monoclinic Na₂PdF₅ in C2/m; r2SCAN meta-GGA; conduction-band effective mass along b: 0.29 m₀; electron mass 6° off the c-axis: 36 m₀
triclinic Ni₈GeSi₇ in P1̄, dilute-limit P incorporation; r2SCAN meta-GGA (remark: it replaces Ge); solution energy at the solubility limit: 0.01 eV; change in volume on solute incorporation: -2.8 Å³ per solute atom
rhombohedral YGaB₂O₆ in R3̄; r2SCAN meta-GGA; heat of formation: -2.9 eV atom⁻¹
tetragonal InGaN₂ in I4̄2d, point defect V_N; r²SCAN with HSE06 band edges (remark: further charges may be stable); ε(+3/+2) − Ev: 0.22 eV; Ec − ε(+3/+2): 1.27 eV; ε(+2/+1) − Ev: 0.31 eV; Ec − ε(+2/+1): 1.19 eV; ε(+1/0) − Ev: 1.49 eV; Ec − ε(+1/0): 0.01 eV
tetragonal RuPt₂RhAl₂ in P4̄m2; DFT (PBEsol); volume: 17 Å^3/atom
SnO2 in P3221; r2SCAN meta-GGA; heat of formation: -1.4 eV atom⁻¹; vs observed: SnO2 (tetragonal, P42/mnm): formation enthalpy = -580.7 kJ/mol, or -2.006 eV/atom (298 K)
LaZn₄/ZnO(0001); r2SCAN meta-GGA; interfacial energy: -2.12 J/m2
orthorhombic Pd₆B in Pmn2₁; r2SCAN meta-GGA; D_calc: 11.03 g/cc; formation energy with respect to competing phases: 42 meV per atom; E_coh: 4.56 eV atom⁻¹; electronic density of states at the Fermi level N(EF): 0.54 per eV per atom
hexagonal Y₂PdAs₂ in P6₃mc; HSE06 hybrid DFT; theoretical bandgap: 0.0 eV
C13H17NO in P21; HSE06 hybrid DFT; theoretical bandgap: 4.8 eV
monoclinic Ni₂GaS₃ in Cc; r2SCAN meta-GGA; particle elongation (Gibbs–Wulff construction): 1.02; flatness of the equilibrium crystal habit: 1.09; Wulff area fraction of the main facet family: 30 %; mean surface energy of the equilibrium morphology: 0.57 J/m2; energy of formation of a 5 nm nanocrystal: -0.483 eV atom⁻¹; degree of sphericity of the equilibrium crystal habit: 0.92
orthorhombic AgInSnS₄ in Imma; r2SCAN meta-GGA; main component Vzz of the EFG tensor at Ag: 0.074 ×10²¹ V/m²; ηQ(Ag): 0.35; main component Vzz of the EFG tensor at In: 3.94 ×10²¹ V/m²; ηQ(In): 0.75; magnitude of CQ(In): 73.5 MHz; highest pure quadrupole resonance frequency of indium: 11.7 MHz
rhombohedral LaZnPN in R3m; r2SCAN meta-GGA; volume: 20 Å^3/atom
PdZn2In in P63/mmc; r2SCAN meta-GGA; volume: 17 Å^3/atom
MnAg2AuS4 in I-42m; WC; average DOS within approximately ±0.4 eV of the Fermi level: 0.426 states/eV per atom; DOS spin polarization near EF: 44.66 %; max. atomic spin moment ms: 2.022 μB
TaSiGe in P4/nmm; PET-OMAD-S (machine-learned potential) (remark: without LO-TO splitting); highest-frequency Γ mode without LO–TO splitting: 434 cm⁻¹
monoclinic ZrCu₃Zn₉ in C2/m; r2SCAN meta-GGA; main component Vzz of the EFG tensor at Zr: 2.70 ×10²¹ V/m²; ηQ(Zr): 0.60; magnitude of CQ(Zr): 11.5 MHz; highest pure quadrupole resonance frequency of zirconium: 3.25 MHz
tetragonal Mg₈In₅Ga in I4̄; r2SCAN meta-GGA; Im ε_inter at ħω = 3 eV: 6.1; Im ε_inter at ħω = 5 eV: 1.3
trigonal InAuNiSn in P3m1, (112̄0)-plane biaxial strain: -0.75%; r2SCAN meta-GGA (remark: doubtful); energy difference ΔE with respect to the unstrained lattice: 0.768 meV per atom
Pd5AuSb in P4/mmm; DFT (PBEsol); heat of formation: -0.2 eV atom⁻¹
Pm-3m CsPbF3(110) on R-3c GaBO3(10-14); r²SCAN+rVV10; ideal work of separation (W_sep): 0.94 J/m2; smallest cross-interface atomic separation: 1.91 angstrom; dipole-induced potential shift at the interface: -1.99 eV
TlSr2IO6 in R3; r2SCAN meta-GGA; volume: 17 Å^3/atom
RuSe2 in Pa-3, Se vacancy; HSE06 hybrid DFT; ε(+2/+1) − Ev: 0.43 eV; Ec − ε(+2/+1): 0.83 eV; ε(+1/0) − Ev: 0.62 eV; Ec − ε(+1/0): 0.64 eV
amorphous Fe62B26Si12; r2SCAN meta-GGA (remark: a learned potential made the glass); material density: 6.72 g/cc
Ge3TeSe2 in P3m1, Se vacancy, site 1c at 2/3 1/3 0.12; DD-RSH-CAM (remark: further charges may be stable); ε(+2/0) − Ev: 0.42 eV; Ec − ε(+2/0): 0.13 eV
rhombohedral Mg₃Ni₃PtO₈ in R3̄m; r²SCAN+U shifted to the HSE06 gap; direct optical absorption onset E_onset at 1 μm⁻¹: 4.81 eV; theoretical blueshift of the absorption onset from the bandgap: 0.66 eV; direct optical absorption onset E_onset at 10 μm⁻¹: 5.11 eV; direct absorption coefficient at 589 nm: 0.00 per μm; photovoltaic efficiency limit of a 0.5 μm film from direct optical transitions: 0.0 %
Tl2AgTaS4 in P21/c; r²SCAN+rVV10; S 3p electron count per atom (filled states): 4.6; occupied S 3p band center relative to the valence band maximum: -2.31 eV
SrPtAuAl5 in Imm2; r2SCAN meta-GGA; elastic modulus c11: 160 GPa; elastic modulus c12: 62.4 GPa; elastic modulus c13: 40.4 GPa; elastic modulus c22: 168 GPa; elastic modulus c23: 56.3 GPa; elastic modulus c33: 164 GPa
tetragonal Ba₂Ca₂Bi₂S in I4/mmm; r²SCAN+rVV10; mean atoms-in-molecules (AIM) basin volume for Ba: 32.8 Å3; mean atoms-in-molecules (AIM) basin volume for Ca: 14.9 Å3; mean atoms-in-molecules (AIM) basin volume for Bi: 63.4 Å3; mean atoms-in-molecules (AIM) basin volume for S: 29.6 Å3
IrTe₂/ZnSe(001); r²SCAN with HSE06 band edges (remark: this method failed its lab check); electron Schottky barrier: 1.55 eV
K3Ag(SO4)2 in P-3m1; r2SCAN meta-GGA; O 2p electron count per atom (filled states): 5.0; occupied O 2p band center relative to the valence band maximum: -3.05 eV
VMo4Sn in Cmmm; r2SCAN meta-GGA; heat of formation: 0.1 eV atom⁻¹